Computed values

## CaB2O4(001) [Pbcn]/CuAlTe2(110) [I-42d] stack
r2SCAN+rVV10 results
work of separation W_sep: 0.46 J/m^2
closest atomic contact across the interface: 1.76 Å
interfacial dipole energy: -1.21 eV

## Cu2ZnSiTe4(001) [I-42m]/AgAlS2(101) [I-42d] stack
r2SCAN+rVV10 results
work of separation W_sep: 0.61 J/m^2
closest atomic contact across the interface: 2.23 Å
interfacial dipole energy: -0.58 eV

## F-43m AlP(110) on P-4m2 Ga2AsP(100) [zincblende (110)]
r2SCAN+rVV10 results
ideal work of separation: 2.18 J/m^2
minimum atom–atom separation across the interface: 2.36 Å
dipole at the interface: -0.11 eV

## W(110) [Pm-3n]/Bi(01-12) [R-3m] stack
r2SCAN+rVV10 results
work of separation W_sep: 2.56 J/m^2
closest atomic contact across the interface: 2.84 Å
contact potential Vc: 0.630 eV

## R-3m PtCoO2(01-12) on I-42d ZnGeP2(101)
r2SCAN+rVV10 results
remark: this method failed a lab check: work of separation
work of separation W_sep: 1.60 J/m^2

## PbSe(111) [Fm-3m]/WS2(0001) [P63/mmc] stack
r2SCAN+rVV10 results
work of separation W_sep: 0.26 J/m^2
closest atomic contact across the interface: 3.26 Å
interfacial dipole energy: -0.44 eV

## WSi2(101) [I4/mmm]/BiS2(10-1) [C2/m] stack
r2SCAN+rVV10 results
remark: this method failed a lab check: work of separation
work of separation W_sep: 1.63 J/m^2

## I41/amd Mo2N(100) on P63/mmc Li3P(10-10)
r2SCAN+rVV10 results
remark: this method failed a lab check: work of separation
work of separation W_sep: 1.35 J/m^2

## ScGe(010) [Cmcm]/LaP(100) [Fm-3m] stack
r2SCAN+rVV10 results
remark: this method failed a lab check: work of separation
work of separation W_sep: 1.16 J/m^2

## LaZn5(10-10) [P6/mmm]/BaSb2O6(10-12) [P-31m] stack
r2SCAN+rVV10 results
remark: this method failed a lab check: work of separation
work of separation W_sep: 2.49 J/m^2

## P-6m2 WC(11-20) on P42/mnm TaO2(100)
r2SCAN+rVV10 results
work of separation W_sep: 5.42 J/m^2
closest atomic contact across the interface: 2.13 Å
contact potential Vc: 0.386 eV

## La2O3(110) [Ia-3]/InGaAs2(100) [P-4m2] [zincblende (110)] stack, fit 2
r2SCAN+rVV10 results
work of separation W_sep: 1.34 J/m^2
closest atomic contact across the interface: 1.88 Å
interfacial dipole energy: -2.77 eV

## SrS(100) [Fm-3m]/SrZrO3(100) [Pm-3m] stack, fit 3
r2SCAN+rVV10 results
work of separation W_sep: 0.821 J/m^2
closest atomic contact across the interface: 2.55 Å
interfacial dipole energy: -0.232 eV

## CaO(110)–NiAl(110) interface
r2SCAN+rVV10 results
remark: this method failed a lab check: a work of adhesion's change between two substrates
work of separation W_sep: 1.62 J/m^2
metal–substrate work of adhesion Wa (not exceeding 2σ_metal): 1.62 J/m^2
Young contact angle θY: 101 deg

## Ir(111) on Mg-ended KMgF3(001) (cubic perovskite structure)
r2SCAN+rVV10 results
remark: this method failed a lab check: a work of adhesion's change between two substrates
work of separation W_sep: 0.56 J/m^2
metal–substrate work of adhesion Wa (not exceeding 2σ_metal): 0.56 J/m^2
Young contact angle θY: 144 deg

## Sb(0001) on MoN-ended MoN(11−20) (δ-MoN structure)
r2SCAN+rVV10 results
work of separation W_sep: 1.30 J/m^2
metal–substrate work of adhesion Wa (not exceeding 2σ_metal): 0.601 J/m^2
Young contact angle θY: 0 deg
equilibrium interface separation deq: 2.33 Å

## Nb2Se(100) [C2/m]/Pd3Sn(110) [Pm-3m] stack
r2SCAN+rVV10 results
work of separation W_sep: 2.36 J/m^2
closest atomic contact across the interface: 2.45 Å
contact potential Vc: -0.28 eV

## PbO(100) [Pbcm]/Al2O3(0001) [R-3c] stack
r2SCAN+rVV10 results
work of separation W_sep: 0.914 J/m^2
closest atomic contact across the interface: 1.80 Å
interfacial dipole energy: -1.38 eV

## LiRhO2(0001) [R-3m]/BaI2(001) [Pnma] stack
r2SCAN+rVV10 results
work of separation W_sep: 0.576 J/m^2
closest atomic contact across the interface: 2.52 Å
interfacial dipole energy: -2.23 eV

## Pt(111) [Fm-3m]/Ta5Si3(101) [I4/mcm] stack
r2SCAN+rVV10 results
work of separation W_sep: 5.25 J/m^2
closest atomic contact across the interface: 2.44 Å
contact potential Vc: 1.60 eV

## Cd(0001) on B-ended AlB2(0001) (aluminium diboride structure)
r2SCAN+rVV10 results
work of separation W_sep: 1.16 J/m^2
metal–substrate work of adhesion Wa (not exceeding 2σ_metal): 0.92 J/m^2
Young contact angle θY: 0 deg
equilibrium interface separation deq: 2.46 Å

## AgAlS2(101) [I-42d]/AgGaS2(101) [I-42d] stack
r2SCAN+rVV10 results
ideal work of separation: 1.34 J/m^2
minimum atom–atom separation across the interface: 2.25 Å
dipole at the interface: 0.46 eV

## Zr(0001) [P63/mmc]/BeTe(110) [F-43m] stack
r2SCAN+rVV10 results
remark: this method failed a lab check: work of separation
work of separation W_sep: 1.91 J/m^2

## In(110) [I4/mmm]/ZrSi2(010) [Cmcm] stack, fit 2
r2SCAN+rVV10 results
work of separation W_sep: 2.09 J/m^2
closest atomic contact across the interface: 2.71 Å

## PrMg(110) [Pm-3m]/Cu3Al(001) [Pmmn] stack
r2SCAN+rVV10 results
work of separation W_sep: 2.53 J/m^2
closest atomic contact across the interface: 2.59 Å
contact potential Vc: -1.39 eV

## R-3m As(0001) on Cmcm La3TaO7(110)
r2SCAN+rVV10 results
remark: this method failed a lab check: work of separation
work of separation W_sep: 0.54 J/m^2

## PbF2(111)–Ir(001) interface
r2SCAN+rVV10 results
remark: this method failed a lab check: a work of adhesion's change between two substrates
work of separation W_sep: 1.03 J/m^2
metal–substrate work of adhesion Wa (not exceeding 2σ_metal): 1.03 J/m^2
Young contact angle θY: 135 deg

## TaO2(110) [P42/mnm]/Mo2C(111) [Pbcn] stack
r2SCAN+rVV10 results
work of separation W_sep: 2.36 J/m^2
closest atomic contact across the interface: 2.09 Å
contact potential Vc: 0.123 eV

## VN(001)–In(101) interface
r2SCAN+rVV10 results
work of separation W_sep: 0.99 J/m^2
metal–substrate work of adhesion Wa (not exceeding 2σ_metal): 0.99 J/m^2
Young contact angle θY: 24 deg
equilibrium interface separation deq: 2.66 Å

## P63/mmc NbSe2(0001) on P41212 SiO2(001)
r2SCAN+rVV10 results
remark: this method failed a lab check: work of separation
work of separation W_sep: 0.68 J/m^2

## MoSe2(0001) [P63/mmc]/BaMg2As2(0001) [P-3m1] stack, fit 2
r2SCAN+rVV10 results
work of separation W_sep: 0.433 J/m^2
closest atomic contact across the interface: 2.85 Å
interfacial dipole energy: 0.223 eV

## HfSiS(001) [P4/nmm]/Al2O3(0001) [R-3c] stack, fit 2
r2SCAN+rVV10 results
remark: this method failed a lab check: work of separation
work of separation W_sep: 0.543 J/m^2